Task: estimate the PBE+U result for Co3Cr4CuO12 (R3).
Answer: conventional cell volume (hexagonal axes) 607.2 Å³, number of formula units Z 3 and volume per atom 10.12 Å³

Task: estimate the r²SCAN result for AuGe6Tb2 (Amm2).
Answer: conventional cell volume 369.0 Å³ and number of atoms in the cell 18

Q: What does PET-MAD-S 1.6 (machine-learned potential) give for CdZn2Zr (P4/mmm) (remark: doubtful: it relaxed to a cell whose proportions differ from the given one's by over 8%)?
A: The conventional cell volume is 72.04 Å³, the number of formula units Z is 1 and the volume per atom is 18.01 Å³.

Q: What does r²SCAN give for GeV2O6 (P-1)?
A: The conventional cell volume (Z = 1) is 92.70 Å³ and the volume per atom is 10.30 Å³.

Q: What does r²SCAN give for Ni6TiZn3 (P21/m)?
A: The conventional cell volume is 231.8 Å³ and the number of formula units Z is 2.

Task: estimate the r²SCAN+rVV10 result for Ba3H5Cl (R3m).
Answer: conventional cell volume (hexagonal axes) 557.5 Å³, number of formula units Z 3 and volume per atom 20.65 Å³

Task: estimate the GGA-PBEsol result for TaPt2 (Cmcm).
Answer: conventional cell volume 190.2 Å³ and number of atoms in the cell 12

Q: What does r²SCAN give for Al2LaO6Y (I-42m)?
A: The conventional cell volume is 210.3 Å³ and the number of atoms in the cell is 20.

Q: What does PET-OMAD-S (machine-learned potential) give for Ga5MoSc2 (I4mm)?
A: The conventional cell volume is 259.6 Å³ and the number of atoms in the cell is 16.

Task: estimate the HSEsol result for AsCsNa2 (R-3m).
Answer: conventional cell volume (hexagonal axes) 396.9 Å³, number of atoms in the cell 12 and volume per atom 33.07 Å³

Task: estimate the r²SCAN result for LiBF4 (Cc).
Answer: conventional cell volume 357.4 Å³ and number of formula units Z 4

Task: estimate the r²SCAN+rVV10 result for PBr5 (P4/nmm).
Answer: conventional cell volume 406.6 Å³ and number of formula units Z 2